First-principles data

Crystal & Symmetry & Method & Static permittivity entered in the AMSET transport calculation & Effective PO phonon energy ħω_PO [meV] \\
\hline
NaInCl$_3$ & R3 & phonons at Γ and the response to a field (r²SCAN) & 9.3 & 21 \\